At the DFT (r2SCAN) level, Ti<sub>4</sub>TaN<sub>5</sub> [I4/m] shows a logarithmic mean energy of the phonons that couple in r2SCAN of 27.3 meV, a London penetration depth without defects in r2SCAN of 38 nm, a coherence length without defects in r2SCAN of 31 nm, a spread of the superconducting gap over the Fermi surface in r2SCAN of 35 % and a product of λ and the phonons' mean square energy in r2SCAN of 1179 meV².